Calculations on the (0 0 1) surface of monoclinic RhIr5B4 in C2/m (outermost layer half a layer of Ir, subsurface Ir and B) with r2SCAN yield a directionally averaged tensile surface stress of 3.0 N/m. With PBEsol, we obtain for monoclinic CuGaTeS in Cc (+2% equibiaxial strain in (001)) an energy relative to the unstrained structure of 4.218 meV atom⁻¹ and a mean in-plane stress σ∥ (positive = tensile) of 1.538 GPa.